First-principles data

rhombohedral KLaCs₂I₆ [No. 146] by PBEsol (remark: doubtful) => hole mass (harmonic mean over directions) 1.087 m_e
tetragonal Cs₂V₅O₁₃ [No. 107] by r²SCAN+U => energy above hull 0.0 meV/atom, density 3.38 g/cm³ [measured: density 3.39 g/cm³ (tetragonal)]
monoclinic TlUVO₆ [No. 5] by r2SCAN => distance to the next valence band 0.48 eV
hexagonal Hf₃Cu₂Zn₃ [No. 189] by r2SCAN => plasma frequency 3.62 eV, rms Fermi velocity 3.27 ×10⁵ m/s, resistivity times mean free path 12.8 ×10⁻¹⁶ Ω m², lowest plasma frequency 2.39 eV, highest plasma frequency 5.29 eV, resistivity times mean free path along best axis 6.11 ×10⁻¹⁶ Ω m²
tetragonal ordered BeTe₀.₆Se₀.₄ [No. 119], at T = 600 K by r2SCAN => median free path (heat carriers) 49 nm, median speed (heat carriers) 2.2 km/s, median lifetime (heat carriers) 22 ps
cubic Mg₄B₆O₁₂Se [No. 217] by HSE06 => theoretical least direct gap 6.82 eV, theoretical band gap with spin-orbit coupling 6.75 eV
tetragonal La₂Ag₂O₂TeSe [No. 99], electron carriers by r²SCAN + SOC => highest power factor over relaxation time (with a coefficient of at least 100 microvolt per K, 600 K) 5.5 ×10¹⁰ W/(m K² s), highest power factor over relaxation time (with a coefficient of at least 100 microvolt per K, 900 K) 9.7 ×10¹⁰ W/(m K² s)
monoclinic NaTl₃Se₂ [No. 12] by r²SCAN+rVV10 => electrons per atom (filled shells, Tl 6s) 1.8, band centre from the valence band top (filled shells, Tl 6s) -4.93 eV, electrons per atom (filled shells, Tl 6p) 1.1, electrons per atom (filled shells, Se 4p) 4.7, band centre from the valence band top (filled shells, Se 4p) -1.92 eV
triclinic TeSe₂ [No. 1] by r²SCAN+rVV10 => elastic constant (C24) -1.4 GPa, elastic constant (C25) -0.6 GPa, elastic constant (C26) 0.4 GPa, elastic constant (C34) 0.5 GPa, elastic constant (C35) 0.5 GPa, elastic constant (C36) 0.7 GPa
tetragonal NbAlN [No. 129] by RPA@r²SCAN => formation energy -0.58 eV/atom
ZnCoFe4O8 [F-43m] by Boltzmann equation in r²SCAN+U (remark: without scattering by spins) => ratio of the best direction's lattice thermal conductivity to the worst's at 300 K by the Boltzmann equation in r2SCAN+U 1.00, lattice thermal conductivity in its worst direction at 300 K by the Boltzmann equation in r2SCAN+U 21.39 W/(m K), mean lattice thermal conductivity at 300 K by the Boltzmann equation in r2SCAN+U 21.39 W/(m K), mean lattice thermal conductivity in r2SCAN+U at 300 K in grains of 50 nm 6.6 W/(m K)
cubic ZnS (110)/tetragonal Ga₂AsP (100) [zincblende (110)], coincidence cell 3 by r²SCAN+rVV10 with HSE06 band edges (remark: this method missed its lab check) => valence offset (film less substrate) -1.47 eV, conduction offset (film less substrate) 0.17 eV
monoclinic MgAg₂Ga₂ [No. 12] by r2SCAN => electrons per atom (filled shells, Ag 4d) 9.8, band centre from the Fermi level (filled shells, Ag 4d) -5.37 eV, electrons per atom (filled shells, Ga 4s) 1.4, band centre from the Fermi level (filled shells, Ga 4s) -6.02 eV, electrons per atom (filled shells, Ga 4p) 2.5, band centre from the Fermi level (filled shells, Ga 4p) -3.36 eV
cubic ZrPtSn [No. 216], at T = 600 K by r2SCAN => cubic forces at classical thermal displacements percent of harmonic 19, four phonon percent of heat carrying phonons scattering 10, tunnelling percent of conductivity 1
K2CaCeSe4 [P2/m] by r²SCAN+rVV10 => electrons per atom (filled shells, K 3p) 6.0, band centre from the valence band top (filled shells, K 3p) -12.91 eV, electrons per atom (filled shells, Ce 5d) 2.1, electrons per atom (filled shells, Ce 4f) 1.0, band centre from the valence band top (filled shells, Ce 4f) -0.62 eV, electrons per atom (filled shells, Se 4p) 4.9
orthorhombic LaNiIr [No. 74] by r2SCAN => bulk modulus 148 GPa
Ag3SnSe2S2 [C2] by r²SCAN+rVV10 => colour CIELAB (L*) 53, colour CIELAB (a*) -2, colour CIELAB (b*) 6, colour CIELAB (C*) 6
monoclinic LaCuAu₁₁ [No. 12] by r2SCAN => reflectance (450 nm) 49 %, reflectance (550 nm) 59 %, reflectance (633 nm) 66 %, reflectance (650 nm) 68 %
rhombohedral Hf₂V₃Mn [No. 166] by r2SCAN => interband ε2 (3 eV) 16, interband ε2 (5 eV) 7.7
Co2Rh2Ir3 [C2/m] by r2SCAN => shear modulus 162 GPa, Young's modulus 409 GPa, Poisson ratio 0.26, density 16.2 g/cm³, hydrostatic bulk modulus 286 GPa, universal anisotropy index 0.46
monoclinic Y₂Si₂O₇ (110)/rhombohedral NaLuS₂ (0001) by r²SCAN+rVV10 with HSE06 band edges => valence offset (film less substrate) -2.02 eV, conduction offset (film less substrate) 1.35 eV
triclinic ordered Sb₂Se₂.₆₂₅S₀.₃₇₅ [No. 2], point defect Va_S, 2i site at (0.12, 0.81, 0.3) by HSE06 (remark: further charges may be stable) => transition level above valence band (+2/0) 0.86 eV, transition level below conduction band (+2/0) 0.62 eV
YMnSe3 [Pnma] by r2SCAN => field gradient Vzz (Y) -2.08 ×10²¹ V/m², field gradient's asymmetry (Y) 0.71, field gradient Vzz (Mn) 1.46 ×10²¹ V/m², field gradient's asymmetry (Mn) 0.63, quadrupole coupling size (Mn) 11.7 MHz, highest NQR line (Mn) 3.28 MHz
cubic Rb₃AsSe₁₆ [No. 203] by r²SCAN+rVV10 => field gradient Vzz (As) 0.00 ×10²¹ V/m²
orthorhombic La₅Cu₆ [No. 65] by r2SCAN => formation energy -0.16 eV/atom
tetragonal Nd₂MgNi₂ [No. 127] by r2SCAN => elastic constant (C11) 82.8 GPa, elastic constant (C12) 54.3 GPa, elastic constant (C13) 54.2 GPa, elastic constant (C33) 92.7 GPa, elastic constant (C44) 35.0 GPa, elastic constant (C66) 33.8 GPa
tetragonal Sr₂MgAu(110) surface [No. 123], 8.1-Å-thick slab by LDA (remark: doubtful) => density of states within about 0.2 eV of the Fermi level 0.868 states/eV per atom
Lu10CuAu [I4/mmm], -1.2% uniaxial strain along [001] by r2SCAN => volume 26.4 Å³/atom
triclinic Zn₂Ga₂Al₃ [No. 2], point defect Va_Al⁰ (next to 6 Al, 2 Ga and 4 Zn), supercell size: 28 atoms, reference: pure elements by PET-OMat-S (machine-learned potential) (remark: doubtful: it relaxed to a cell whose proportions differ from the given one's by over 8%) => formation energy 0.21 eV
tetragonal ZrFeRu₂C [No. 123] by r2SCAN => field gradient Vzz (Zr) -2.15 ×10²¹ V/m², field gradient's asymmetry (Zr) 0.00, quadrupole coupling size (Zr) 9.15 MHz, highest NQR line (Zr) 2.75 MHz, field gradient Vzz (Fe) -0.50 ×10²¹ V/m², field gradient's asymmetry (Fe) 0.00
L21 Au₂MnIn by r2SCAN => plasma frequency 7.60 eV, rms Fermi velocity 10.5 ×10⁵ m/s, resistivity times mean free path 9.64 ×10⁻¹⁶ Ω m², spin polarisation of current 22 %
trigonal CsSrInBr₆ [No. 149] by optB88-vdW (remark: doubtful: it relaxed to a cell whose proportions differ from the given one's by over 8%) => volume 41.2 Å³/atom